NaCl-type RbH / r2SCANh / unit cell volume (8 atoms): 216.4 Å³
CdRb4P2 (R-3m) / r2SCAN / conventional cell volume (hexagonal axes, 21 atoms): 853.1 Å³
AlRhTi (Pnma) / r2SCAN / unit cell volume: 176.5 Å³ / number of atoms in the cell: 12
chalcopyrite InCuSe2 (I-42d) / PBEsol / unit cell volume: 385.8 Å³ / number of atoms in the cell: 16
TeO2 (Pmc21) / PET-OMat-S+D3(BJ) (machine-learned potential) / unit cell volume: 183.5 Å³ / number of formula units Z: 4
Rh5Ge3 (Cmmm) / N12 / unit cell volume (16 atoms): 220.8 Å³
LaBaN (P4/nmm) / r2SCAN+D3(BJ)-ATM / cell volume (Z = 2): 189.3 Å³
Ca2NBr (R-3m) / r2SCAN / unit cell volume (hexagonal axes): 243.6 Å³ / number of atoms in the cell: 12
NbYO4 (P4/nbm) / PBEsol / unit-cell volume (Z = 2): 143.0 Å³
AgMg2BaSi (I4mm) / PBEsol / conventional cell volume: 244.0 Å³ / number of formula units Z: 2
Mo2Ta3Nb4 (P-3m1) / PBEsol / volume of the unit cell (Z = 1): 152.8 Å³
CoSb2-type IrN2 / PET-OMat-S (machine-learned potential) / volume of the unit cell (12 atoms): 112.4 Å³
ZnS (P42/mnm) / r2SCAN / unit cell volume: 164.6 Å³ / number of atoms in the cell: 8 / volume per atom: 20.57 Å³
GaAlZr6N2 (Amm2) / r2SCAN / conventional cell volume (20 atoms): 346.5 Å³
SnZnCu2SeS3 (P1) / HSE06 / conventional cell volume: 167.8 Å³ / number of atoms in the cell: 8
Al2CoCu2Nb (Pmma) / r2SCAN+rVV10 / unit-cell volume: 155.4 Å³ / number of formula units Z: 2
In8Sr (I4/mmm) / PET-OMAD-S (machine-learned potential) (remark: doubtful: it relaxed to a cell whose proportions differ from the given one's by over 8%) / unit cell volume: 477.2 Å³ / number of formula units Z: 2
NbW5 (P-3m1) / SevenNet-l3i5 (machine-learned potential) / unit cell volume: 98.47 Å³ / number of formula units Z: 1
AlNb4 (Fmmm) / PBEsol / volume of the conventional unit cell: 342.2 Å³ / number of atoms in the cell: 20
Au2Co5FeN2 (I4/mmm) / r2SCAN / unit cell volume: 226.0 Å³ / number of atoms in the cell: 20
half-Heusler ZnLiAs (F-43m) / r2SCAN / unit cell volume: 205.9 Å³ / number of atoms in the cell: 12
In5TlS8 (C2/m) / r2SCAN / unit cell volume: 669.5 Å³ / number of atoms in the cell: 28
La2Zr2Se7 (Fd-3m) / SevenNet-l3i5 (machine-learned potential) / cell volume: 2548 Å³ / number of atoms in the cell: 88
MnBeO2 (P41212) / r2SCAN+U / unit-cell volume: 156.6 Å³ / number of atoms in the cell: 16 / volume per atom: 9.790 Å³